First-principles data

r2SCAN run on D022 NbAl₃, Al-site Na (site 2 of 2), 2.08% Na doping finished: lattice constant a = 3.837 Å, lattice constant c = 8.635 Å, mean distance from the doped site to its 12 nearest neighbours = 2.865 Å, change in volume per atom = 0.823 %
r2SCAN run on rhombohedral Ir₂Pd₃ (R-3m, rhombohedral) finished: bulk modulus = 247 GPa
r2SCAN run on orthorhombic Ca₃Pd₂Au (Cmmm, orthorhombic) finished: mean Bader charge (Ca) = 1.35 e, mean Bader charge (Pd) = -1.36 e, mean Bader charge (Au) = -1.34 e
PBEsol run on trigonal In₃Al₃NP₅ (P3m1, trigonal) finished: bulk modulus = 82 GPa
r2SCAN run on tetragonal MgFe₂Ir₄Al(001) surface (P4mm, tetragonal) finished: surface energy = 2.22 J/m²
SCAN run on cubic NbRuP (F-43m, cubic) finished: calculated band gap = 0.48 eV
r2SCAN run on triclinic NbV₃O₁₀ (P1, triclinic) finished: calculated smallest direct gap = 1.806 eV
r2SCAN with HSE06 band edges run on normal spinel MgIn₂S₄, In-on-S antisite finished: zero phonon line (hole capture at charge +1) = 1.95 eV, relaxation energy (hole capture at charge +1) = 0.42 eV, mean phonon energy (hole capture at charge +1) = 22 meV, classical barrier to nonradiative capture (hole capture at charge +1) = 1.37 eV, emission peak if radiative (hole capture at charge +1) = 1.53 eV, emission width at 300 K (hole capture at charge +1) = 0.36 eV
r2SCAN+U run on monoclinic NbVO₄(010) surface (C2/m, monoclinic), NbVO₄ termination above NbVO₄ finished: moment within spheres of topmost atoms (V) = 1.44 μB
r2SCAN+D3(BJ)-ATM run on rhombohedral BiP₃S₂Te₄ (R3m, rhombohedral) finished: calculated smallest direct gap = 0.157 eV
r2SCAN+rVV10 run on monoclinic CuHgBe₂GaTe₅ (C2, monoclinic) finished: calculated band gap = 0.96 eV
r2SCAN run on tetragonal CaFe₂Al₂B (P4/mmm, tetragonal) finished: reflectance (450 nm) = 40 %, reflectance (550 nm) = 42 %, reflectance (633 nm) = 44 %, reflectance (650 nm) = 44 %
vdW-DF3-opt2 run on monoclinic Sr₂CaAu₃Si₆ (C2/m, monoclinic) finished: density of states within about 0.4 eV of the Fermi level = 0.283 states/eV per atom
r2SCAN+rVV10 with HSE06 band edges run on monoclinic K₃Al₂As₃ (P2₁/m, monoclinic), K vacancy defect, 2e (0.36, 0.25, 0.93), under optimal growth conditions for forming this defect (remark: further charges may be stable) finished: formation energy with Fermi level at valence band top (charge 0) = 0.76 eV, formation energy with Fermi level at valence band top (charge -1) = 0.95 eV
r2SCAN+rVV10 run on hexagonal WSeS (P-6m2, hexagonal), 300 K finished: median free path (heat carriers) = 280 nm, median speed (heat carriers) = 2.7 km/s, median lifetime (heat carriers) = 65 ps
r2SCAN run on orthorhombic AlBiS (Cmc2₁, orthorhombic), -3% biaxial strain parallel to (001) finished: longest distance from Al to its first shell of neighbours = 2.352 Å, strain normal to the (001) plane = 1.258 %
r2SCAN run on tetragonal NbPd₂Al (P4/mmm, tetragonal), P = 8 GPa finished: lowest optical phonon at the zone centre (negative if imaginary) = 124.3 cm⁻¹
r2SCAN run on monoclinic Ag₂SiSe₃ (P2₁/c, monoclinic), -2.4% axial strain in the [010] direction finished: energy relative to the unstrained cell = 1.777 meV/atom, uniaxial stress, positive in tension = -0.969 GPa
r2SCAN run on monoclinic Cr₂CoIr₈ (C2/m, monoclinic) finished: states at the Fermi level per eV per atom of its element (Cr 3d) = 0.71, states at the Fermi level per eV per atom of its element (Co 3d) = 0.72, states at the Fermi level per eV per atom of its element (Ir 5d) = 0.65
r2SCAN run on Zr2Fe2Zn (Immm) finished: Curie Weiss temperature = 393 K
r2SCAN run on tetragonal Pt₉Cu₂In (P4/mmm, tetragonal) finished: absorption of a small sphere in water (400 to 700 nm) = 15 μm²/μm³, absorption of a small sphere in water (700 to 1350 nm) = 2.9 μm²/μm³
r2SCAN run on triclinic BaNiUS₄ (P-1, triclinic) finished: sizes of spin moments (with spin-orbit coupling, Ni) = 1.08 μB, sizes of spin moments (with spin-orbit coupling, U) = 1.51 μB, net spin moment (with spin-orbit coupling) = 0.09 μB per formula unit
r2SCAN run on Ca2Ni4AlSi3 (P-4m2) finished: unscreened plasma energy of free electrons = 4.69 eV, least unscreened plasma energy over polarisations = 3.87 eV, lowest plasmon = 16.22 eV, plasmonic quality −ε1/ε2 at 633 nm = 0.50, sunlight absorbed by an opaque piece = 34 %, daylight through a 10 nm film = 38 %
HSE06 with spin–orbit coupling run on monoclinic IrSiTe (P2₁/c, monoclinic) finished: undoped Seebeck coefficient with scattering by density of states (900 K) = 593 μV/K
r2SCAN+rVV10 run on K3LiU2Se6 (C2/m) finished: states at the Fermi level per eV per atom of its element (U 6d) = 0.057, states at the Fermi level per eV per atom of its element (U 5f) = 0.95, states at the Fermi level per eV per atom of its element (Se 4p) = 0.046
HSE06 run on hexagonal Ga₅O₇(OH) (P6₃mc, hexagonal) finished: calculated band gap = 4.36 eV
r2SCAN with spin–orbit coupling run on tetragonal MgMnRu₂ (P4/mmm, tetragonal) finished: magnetic anisotropy constant = 1.63 MJ/m³, magnetic anisotropy energy = 0.57 meV per magnetic atom
r2SCAN+U run on rhombohedral Sr₆Ni₅O₁₅ (R32, rhombohedral) finished: specific heat at 300 K = 0.488 J/(g K)
HSE06 run on InSb₁₋ₓNₓ (x = 0.067) (F-43m, cubic), random solid solution finished: calculated band gap = 0.00 eV
r2SCAN+rVV10 run on monoclinic CaIn₂Bi₃ (C2/c, monoclinic) finished: absorption of a small sphere in water (400 to 700 nm) = 12 μm²/μm³, absorption of a small sphere in water (700 to 1350 nm) = 2.5 μm²/μm³
r2SCAN run on monoclinic Gd₈Rh₅C₁₂ (C2/m, monoclinic) finished: shear modulus = 58.2 GPa, Young's modulus = 149 GPa, Poisson ratio = 0.28, density = 8.44 g/cm³, hydrostatic bulk modulus = 111 GPa, universal anisotropy index = 0.50
HSE06 run on orthorhombic B₂AsP (Pmc2₁, orthorhombic) finished: hole mass (harmonic mean over directions) = 0.313 m_e